{"compound": "Ba2PtO4", "space_group": "Pbam", "method": "SevenNet-l3i5 (machine-learned potential)", "softest optical mode frequency at q = 0 (negative if unstable) [cm⁻¹]": 50.11}
{"compound": "La2YGa", "space_group": "P4/mmm", "method": "PBEsol", "softest optical mode frequency at q = 0 (negative if unstable) [cm⁻¹]": -36.88}
{"compound": "MgY3N", "space_group": "Pm-3m", "system": "(001) in-plane biaxial strain of +3%, no out-of-plane cell relaxation", "method": "PET-OMAD-S (machine-learned potential)", "softest optical mode frequency at q = 0 (negative if unstable) [cm⁻¹]": 118.7}
{"compound": "PbCd3S4", "space_group": "Cm", "system": "on the lattice of PbCd3Se4", "method": "PET-OMAD-S (machine-learned potential)", "softest optical mode frequency at q = 0 (negative if unstable) [cm⁻¹]": 34.74}
{"compound": "Mg2Ge3S3Se2", "space_group": "R-3m", "method": "PET-MAD-S 1.6 (machine-learned potential)", "softest optical mode frequency at q = 0 (negative if unstable) [cm⁻¹]": -53.42}
{"compound": "K3VO4", "space_group": "I-42m", "method": "PBEsol", "softest optical mode frequency at q = 0 (negative if unstable) [cm⁻¹]": 67.37, "average electronic part of the relative permittivity": 2.617, "static refractive index n(0) averaged over directions": 1.618, "ne − no": 0.000}
{"compound": "MnNi2Ga", "space_group": "P4/mmm", "method": "PBEsol", "softest optical mode frequency at q = 0 (negative if unstable) [cm⁻¹]": 168.7}
{"compound": "RuPdSi", "space_group": "P4/nmm", "method": "PBEsol", "softest optical mode frequency at q = 0 (negative if unstable) [cm⁻¹]": 58.12, "R(589 nm) [%]": 43.25, "refractive index n (λ = 589 nm)": 2.904, "extinction coefficient at 589 nm": 2.287, "refractive index n (λ = 193 nm)": 1.494, "extinction coefficient at 193 nm": 1.847}
{"compound": "NaAgO2", "space_group": "C2/c", "method": "r2SCAN", "softest optical mode frequency at q = 0 (negative if unstable) [cm⁻¹]": 112.7, "average electronic part of the relative permittivity": 4.678, "static refractive index n(0) averaged over directions": 2.163}
{"compound": "CdHg5Te6", "space_group": "P3m1", "system": "+1.6% uniaxial strain along [0001], other dimensions held", "method": "PBEsol", "softest optical mode frequency at q = 0 (negative if unstable) [cm⁻¹]": 15.33}
{"compound": "Ta4Nb4MnFe", "space_group": "Cmmm", "system": "+0.8% [010] uniaxial strain", "method": "PBEsol", "softest optical mode frequency at q = 0 (negative if unstable) [cm⁻¹]": 75.11}
{"compound": "ordered Cd0.25Zn0.75Te", "space_group": "R3m", "system": "+4.5% strain along [11-20], no Poisson relaxation", "method": "PBEsol", "softest optical mode frequency at q = 0 (negative if unstable) [cm⁻¹]": 29.07}
{"compound": "NbMoGe4", "space_group": "C2/m", "method": "r2SCAN", "softest optical mode frequency at q = 0 (negative if unstable) [cm⁻¹]": 142.4}
{"compound": "Rb2LiIrCl6", "space_group": "I4/m", "method": "r2SCAN", "remark": "doubtful", "softest optical mode frequency at q = 0 (negative if unstable) [cm⁻¹]": 27.71}
{"compound": "Ti2InO", "space_group": "P63/mmc", "method": "SG4", "softest optical mode frequency at q = 0 (negative if unstable) [cm⁻¹]": 64.67}
{"compound": "LaRhSn3", "space_group": "I4mm", "method": "PET-OMAD-S (machine-learned potential)", "softest optical mode frequency at q = 0 (negative if unstable) [cm⁻¹]": 60.31}